crystal; space group; case; functional; remark; result
Mg2Ta2FeCoIr2; P-4m2; -; r2SCAN+SOC; -; "orbital moment μL of Ta for spins parallel to the c axis -0.012 μB; orbital moment μL of Co for spins parallel to the c axis 0.053 μB; mL(Co) with spins along the a direction 0.050 μB"
Fm-3m Co(100) on Pa-3 SrN2O6(100), fit 2; -; -; r2SCAN+rVV10; this method failed a lab check: work of separation; ideal work of separation (W_sep) 0.992 J/m2
HfS3 (001) (P2_1/m)/K2SO4 (010) (Pnma) junction; -; -; r2SCAN+rVV10 with HSE06 band edges; -; "valence band step from K2SO4 to HfS3 0.91 eV; conduction band step from K2SO4 to HfS3 -4.74 eV"
X1 phase Y2SiO5; -; substitutional F impurity at the O site, site 4e at 0.11 0.12 0.94, in the growth that favours it most; r2SCAN with HSE06 band edges; further charges may be stable; "formation energy at the VBM for charge state +1 -3.69 eV; formation energy at the VBM for charge state 0 1.87 eV; formation energy at the VBM for charge state -1 8.55 eV"
C12H11N3OS; P-1; -; r2SCAN+rVV10; -; "rate of change of the band gap with pressure -73.3 meV/GPa; theoretical band-gap deformation potential dE_g/d ln V 1.00 eV; theoretical slope of the minimum direct gap vs. ln(V/V0) 1.01 eV; bulk modulus 13.7 GPa"
LuY2N3; Imm2; -; r2SCAN meta-GGA; -; lowest q = 0 optical phonon frequency ν_opt (minus sign if imaginary) 118.7 cm-1
LaMg14Al; P-6m2; -; r2SCAN meta-GGA; -; "minimum Mg–Al interatomic distance 3.07 Å; smallest magnesium–magnesium separation d_min 3.09 Å; minimum La–Mg interatomic distance 3.26 Å"
Y2NiSi; P2_1/m; -; r2SCAN meta-GGA; -; "average Bader volume of Y 16.9 Å^3; average Bader volume of Ni 23.8 Å^3; average Bader volume of Si 28.2 Å^3"